Simulation summary

Q: What does r2SCAN+rVV10 with HSE06 band edges give for Pnma Sb2S3(100) on Ia-3 La2O3(110)?
A: The valence offset (film less substrate) is 1.04 eV and the conduction offset (film less substrate) is -2.08 eV.

Task: estimate the r²SCAN result for VCoAl₅ in P4/mmm.
Answer: shear modulus 85.2 GPa, Young's modulus 206 GPa, Poisson ratio 0.21, density 3.92 g/cm³, hydrostatic bulk modulus 117 GPa and universal anisotropy index 0.09

Task: estimate the PET-MAD-S 1.6 (machine-learned potential) result for YMgLaAg in F-43m (remark: without LO-TO splitting).
Answer: highest zone-center phonon 208 cm⁻¹

Q: What does r²SCAN give for Ti5Si3B in P63/mcm?
A: The resistivity times mean free path along worst axis is 21.3 ×10⁻¹⁶ Ω m².

Task: estimate the r2SCAN + SOC result for CsPbYI6 in P312.
Answer: valence spin splitting 110 meV and conduction spin splitting 350 meV

Q: What does HSE12s give for Al₄NPAs₂ in P4̄m2?
A: The theoretical smallest direct gap is 1.403 eV.

Task: estimate the r²SCAN result for Na₂CdZn₃AlGaS₈ in P1.
Answer: volume 22.0 Å³ per atom

Task: estimate the HSE result for Cs₃AuF₂ in Pmc2₁.
Answer: theoretical band gap 2.88 eV

Q: What does r2SCAN+rVV10 and r2SCAN give for Ba2MgSb2 in Cmc21?
A: The strongest Raman line is 65 cm-1, the strongest Raman line percent of area is 18, the strongest Raman line efficiency is 900 ×10⁻⁹ per cm per sr, the total Raman efficiency is 5000 ×10⁻⁹ per cm per sr and the mean electronic permittivity is 8.66.

Task: estimate the r2SCAN with HSE06 band edges result for a N dopant on a S site (N_S) in CuIn₂PS₂ in I4̄m2 (under the most favorable growth conditions for the defect) (remark: further charges may be stable).
Answer: formation energy with Fermi level at valence band top (charge 0) 2.91 eV and formation energy with Fermi level at valence band top (charge -1) 3.39 eV

Q: What does r²SCAN give for MgPd6Au2 in C2/m?
A: The interband ε2 (3 eV) is 10 and the interband ε2 (5 eV) is 5.0.

Q: What does GW (G0W0 from r2SCAN) give for NaCl-type SrO?
A: The theoretical band gap is 5.18 eV.
When SrO (Fm-3m) is measured, the band gap is 5.7 eV.